DFT results

Q: What does HSE06 give for V2K4S7 (No. 12)?
A: The computed E_gap is 1.82 eV.

Q: What does r2SCAN give for SnZr2Tm (No. 63)?
A: The formation energy per atom is -0.52 eV per atom.

Task: estimate the r2SCAN result for non-crystalline silicon yttrium oxide (Si0.79Y0.21O1.895) (remark: a learned potential made the glass).
Answer: static dielectric constant 6.010

Task: estimate the r2SCAN+rVV10 result for Zn2MgP2 (No. 164).
Answer: formation energy per atom -0.48 eV per atom

Q: What does HLE17 give for ZnSr2AsSb (No. 11)?
A: The harmonic mean of the directional hole effective masses is 0.221 m₀.

Task: estimate the r2SCAN result for Ag2ZrAl (Fm-3m).
Answer: cell volume per atom 18.0 Å^3/atom

Task: estimate the r2SCAN result for BiGaAu4 (No. 12).
Answer: R at λ = 450 nm 65 %, R at λ = 550 nm 66 %, R at λ = 633 nm 69 % and R at λ = 650 nm 70 %

Task: estimate the r2SCAN result for Ag2PdSn (F-43m).
Answer: shear modulus of elasticity 18.2 GPa, modulus of elasticity in tension 52.0 GPa, Poisson coefficient 0.42, D_calc 10.3 g/cc, modulus of hydrostatic compression 114 GPa and universal anisotropy factor A_U 36

Task: estimate the HISS result for a neutral strontium antisite on the lanthanum site (Sr(La)) in Ni9La2Sr (No. 166) (cell size N_atoms = 36) (remark: doubtful).
Answer: M_tot per cell 9.537 μ_B

As measured, K2Pd(SCN)4 (P21/c) has a density of 2.37 g/cm³ (single crystal, flotation).
Task: estimate the r2SCAN result for K2Pd(SCN)4 (P21/c).
Answer: energy above the convex hull 201 meV atom⁻¹, E_coh per atom 4.67 eV per atom and D_calc 2.27 g/cc

Task: estimate the r2SCAN result for a random solid solution of (Gd0.125La0.875)2CuO4 (No. 139).
Answer: energy of mixing 3.3 meV atom⁻¹, mixing enthalpy interaction parameter 0.104 eV per shared site, net magnetic spin moment μ_spin 0.00 Bohr magnetons per atom, D_calc 6.87 g/cc and volume in excess of the Vegard's law prediction 0.0 %

Q: What does r2SCAN give for Sc6P2OS3 (C2/m)?
A: The unscreened free-carrier plasma energy ħω_p is 3.03 eV, the lowest of the three principal unscreened plasma energies is 2.49 eV, the lowest plasmon energy is 18.43 eV, the negative of the ratio of the real to the imaginary part of the permittivity at 633 nm is 0.11, the total solar absorptance of an opaque surface is 50 % and the daylight transmission at 10 nm thickness is 69 %.